Calculated properties

DFT-r2SCAN gives La2MnS6Ti in P2_1/c a principal EFG component Vzz at the La site of -7.13 ×10²¹ V/m², a quadrupole asymmetry parameter for lanthanum of 0.43, a La quadrupolar coupling constant CQ (absolute value) of 35.5 MHz, a highest pure quadrupole resonance frequency of lanthanum of 7.47 MHz, a principal EFG component Vzz at the Mn site of 2.42 ×10²¹ V/m² and a quadrupole asymmetry parameter for manganese of 0.66. r2SCAN+rVV10 predicts that WMoSe2S2 in P-6m2 has a principal EFG component Vzz at the Se site of -7.33 ×10²¹ V/m², a quadrupole asymmetry parameter for selenium of 0.00, a principal EFG component Vzz at the S site of -5.80 ×10²¹ V/m², a quadrupole asymmetry parameter for sulfur of 0.00, a S quadrupolar coupling constant CQ (absolute value) of 9.73 MHz and a highest pure quadrupole resonance frequency of sulfur of 4.86 MHz. r2SCAN+rVV10 predicts that Ag2Cl6MgSr in R3 has a principal EFG component Vzz at the Sr site of 0.72 ×10²¹ V/m², a quadrupole asymmetry parameter for strontium of 0.00, a Sr quadrupolar coupling constant CQ (absolute value) of 5.31 MHz, a highest pure quadrupole resonance frequency of strontium of 0.885 MHz, a principal EFG component Vzz at the Mg site of -0.009 ×10²¹ V/m² and a quadrupole asymmetry parameter for magnesium of 0.00. DFT-r2SCAN gives Cu6F11O in P1 a principal EFG component Vzz at the O site of -14.5 ×10²¹ V/m², a quadrupole asymmetry parameter for oxygen of 0.64, an O quadrupolar coupling constant CQ (absolute value) of 8.98 MHz and a highest pure quadrupole resonance frequency of oxygen of 2.52 MHz. DFT-r2SCAN gives Ga3La3RhSn2 in P-62m a principal EFG component Vzz at the La site of -4.52 ×10²¹ V/m², a quadrupole asymmetry parameter for lanthanum of 0.76, a La quadrupolar coupling constant CQ (absolute value) of 22.5 MHz, a highest pure quadrupole resonance frequency of lanthanum of 4.53 MHz, a principal EFG component Vzz at the Rh site of -0.12 ×10²¹ V/m² and a quadrupole asymmetry parameter for rhodium of 0.00. r2SCAN+U gives Cu3FeLa2O10Sr2 in Pbam a principal EFG component Vzz at the Sr site of -2.80 ×10²¹ V/m², a quadrupole asymmetry parameter for strontium of 0.77, a Sr quadrupolar coupling constant CQ (absolute value) of 20.7 MHz, a highest pure quadrupole resonance frequency of strontium of 3.28 MHz, a principal EFG component Vzz at the La site of 12.4 ×10²¹ V/m² and a quadrupole asymmetry parameter for lanthanum of 0.48. DFT-r2SCAN predicts that CdO6SbTa in P-31c has a principal EFG component Vzz at the Cd site of 0.77 ×10²¹ V/m², a quadrupole asymmetry parameter for cadmium of 0.00, a principal EFG component Vzz at the Ta site of 17.9 ×10²¹ V/m², a quadrupole asymmetry parameter for tantalum of 0.00, a Ta quadrupolar coupling constant CQ (absolute value) of 1373 MHz and a highest pure quadrupole resonance frequency of tantalum of 294 MHz. r2SCAN+rVV10 gives TlErTe2 in R-3m a principal EFG component Vzz at the Tl site of -3.55 ×10²¹ V/m², a quadrupole asymmetry parameter for thallium of 0.00, a principal EFG component Vzz at the Te site of 3.56 ×10²¹ V/m² and a quadrupole asymmetry parameter for tellurium of 0.00.